DFT results

Crystal  Space group  Method  Remark  Result
PtTe₂(0001) grown on LaNbO₄(221̄)  -  r²SCAN+rVV10  this method failed a lab check: work of separation  work of separation 0.522 J/m^2
Rb₂CaCdSb₂  Ibam  r²SCAN+rVV10  -  me* 0.71 mₑ